Calculated properties

When tetragonal Al2Si2Zn in No. 123 is calculated with DFT (r2SCAN), the average volume per atom is 15.4 Å3/atom.
When mobile electrons in orthorhombic Ga4O7Sn in No. 31 is calculated with HSE06 with spin–orbit coupling, the thermoelectric power at 600 K and a carrier density of 1e+18 cm⁻³ is -548 uV/K, the thermoelectric power at 600 K and a carrier density of 1e+19 cm⁻³ is -352 uV/K, the thermoelectric power at 600 K and a carrier density of 1e+20 cm⁻³ is -167 uV/K and the thermoelectric power at 600 K and a carrier density of 1e+21 cm⁻³ is -52 uV/K.
We ran r2SCAN+rVV10 on monoclinic ClInSe in No. 14 and found that its average atomic basin volume of indium from Bader analysis is 16.4 Å3, its average atomic basin volume of selenium from Bader analysis is 33.0 Å3 and its average atomic basin volume of chlorine from Bader analysis is 29.9 Å3.
When rhombohedral N2SrZr in No. 166 is calculated with perturbation theory (r2SCAN), the ε_∞ (AMSET input) is 9.1.
When Li5NiMn2O8 in C2/m is calculated with hybrid DFT (HSE06), the calculated band-gap energy is 2.70 eV.
When PdVSe4 in Cm is calculated with r2SCAN with spin–orbit coupling, the magnetic polarization J (spin only) is 0.09 T.
When an yttrium–vacancy defect pair (Y_Ca–V_F) in cubic CaF2 is calculated with hybrid DFT (HSE06), the pair binding energy (positive means attraction) for Fermi level at the host's own trapped hole's level is -0.62 eV, the pair binding energy (positive means attraction) for Fermi energy at mid-gap is -0.62 eV and the pair binding energy (positive means attraction) for neutral defects is 1.27 eV.
We ran r2SCAN with spin–orbit coupling on cubic Ag3AsS4 in No. 218 (remark: The undoped crystal's own electrons and holes change the coefficient by 10 μV/K or more up to 10¹⁸ per cm³ at 600 K and up to 10¹⁹ at 900 K, and the second set's often at heavier doping and lower temperature too. Those values, of which some even have their sign reversed, hang on the gap, and on giving electrons and holes the same relaxation time. r2SCAN usually makes a gap too narrow. HSE06 gives these bands a gap of 1.38 eV) and found that its intrinsic S at T = 600 K (DOS scattering model) is -546 uV/K and its intrinsic S at T = 900 K (DOS scattering model) is -354 uV/K.